compound & space group & functional & remark & result \\
\hline
Li2PO2N & No. 36 & r2SCAN & - & isochoric specific heat at 298 K 1.02 J/(g K) \\
PdSnTe & No. 61 & r2SCAN & - & electrons per atom (filled shells, Pd 4d) 9.2; band centre from the Fermi level (filled shells, Pd 4d) -3.57 eV; electrons per atom (filled shells, Sn 5s) 1.5; band centre from the Fermi level (filled shells, Sn 5s) -7.15 eV; electrons per atom (filled shells, Sn 5p) 2.3; band centre from the Fermi level (filled shells, Sn 5p) -3.11 eV \\
amorphous Ge46S35Se19 & - & r²SCAN+rVV10 & a learned potential made the glass & density 3.901 g/cm³; Young's modulus 30.617 GPa; mean coordination 2.897; mean bond length 2.370 Å; formation energy -0.180 eV/atom \\
Y2RuGa6 & No. 164 & r2SCAN & - & mean Bader charge (Y) 1.61 e; mean Bader charge (Ru) -0.96 e; mean Bader charge (Ga) -0.38 e \\